DFT (LDA) gives Ga₃As₂Sb (I4̄m2, no. 119) a unit cell volume (12 atoms) of 288.2 Å³.

DFT-PBEsol gives Ni₃Co₂V (Cm, no. 8) (remark: doubtful) a unit cell volume of 126.9 Å³ and a number of formula units Z of 2.

DFT-PBE gives cubic perovskite SnSrO₃ a unit cell volume (Z = 1) of 69.52 Å³ and a volume per atom of 13.90 Å³.

rVV10 predicts that AgZnCl3 (Cmc21) has a cell volume V (Z = 4) of 488.4 Å³ and a volume per atom of 24.42 Å³.

DFT-r2SCAN predicts that Sc₂FeS₄ (Fd3̄m, no. 227) has a conventional cell volume of 1158 Å³ and a number of atoms in the cell of 56.

MEAM (force field) predicts that Fe₆Mn (C2/m, no. 12) has a unit cell volume of 165.4 Å³ and a number of formula units Z of 2.

r²SCAN+U gives Ta₂Ti₂ZnCu₂O₁₂ (P1, no. 1) a unit-cell volume (19 atoms) of 210.1 Å³ and a volume per atom of 11.06 Å³.

SevenNet-0 (machine-learned potential) predicts that TaSbO₅ (P4/n, no. 85) has a unit-cell volume of 195.8 Å³ and a number of formula units Z of 2.

DFT-PBEsol gives Rb2HfIBr5 (I4mm) a unit cell volume (18 atoms) of 625.8 Å³.

DFT-PBEsol predicts that Sn₄Sr (Cmcm, no. 63) (remark: doubtful: it relaxed to a cell whose proportions differ from the given one's by over 8%) has a conventional cell volume of 556.7 Å³, a number of atoms in the cell of 20 and a volume per atom of 27.83 Å³.

MACE-MPA-0 (machine-learned potential) gives SnAu₄Sb (P4mm, no. 99) a unit cell volume of 128.1 Å³, a number of atoms in the cell of 6 and a volume per atom of 21.35 Å³.

TM predicts that Ra₂NaO₆Cl (Fm3̄m, no. 225) has a unit cell volume of 552.1 Å³ and a number of formula units Z of 4.

DFT-PBE predicts that SnTiS₄ (I4̄m2, no. 119) has a unit cell volume (Z = 2) of 293.9 Å³ and a volume per atom of 24.50 Å³.

MACE-MPA-0 (machine-learned potential) predicts that ZrCdO₃ (R3c, no. 161) has a volume of the conventional unit cell (hexagonal axes) of 405.7 Å³ and a number of atoms in the cell of 30.

DFT (LDA) gives Ga₂MgGeN₄ (I4̄2m, no. 121) a unit cell volume of 180.2 Å³, a number of atoms in the cell of 16 and a volume per atom of 11.26 Å³.

PET-MAD-S 1.6 (machine-learned potential) predicts that Zn₂SSe (R3m, no. 160) has a cell volume V (hexagonal axes) of 253.6 Å³ and a number of formula units Z of 3.

r²SCAN+U gives PbCoSe₂O₆ (P2₁, no. 4) a conventional cell volume (20 atoms) of 280.0 Å³ and a volume per atom of 14.00 Å³.

DFT (LDA) gives Ni (Fm-3m) a unit cell volume of 40.11 Å³ and a number of atoms in the cell of 4.

DFT-r2SCAN gives Zr₂HfYN (P4/mmm, no. 123) a cell volume (Z = 1) of 99.13 Å³ and a volume per atom of 19.83 Å³.

DFT-PBE predicts that Al₈Fe₄Zr (I4/mmm, no. 139) has a unit cell volume (26 atoms) of 367.1 Å³.

SevenNet-0 (machine-learned potential) gives Cs₃SeO₄F (I4/mcm, no. 140) a cell volume of 853.0 Å³, a number of atoms in the cell of 36 and a volume per atom of 23.69 Å³.

DFT-PBE predicts that ZrSc₂GeO₇ (Cmc2₁, no. 36) has a unit cell volume of 536.2 Å³ and a number of formula units Z of 4.

DFT (LDA) predicts that RbNbO3 (Pm-3m) has a unit-cell volume (Z = 1) of 63.08 Å³ and a volume per atom of 12.62 Å³.

PET-MAD-S 1.6+D3(BJ) (machine-learned potential) gives TiCs₂BrI₂Cl₃ (Cm, no. 8) a conventional cell volume of 628.4 Å³ and a number of formula units Z of 2.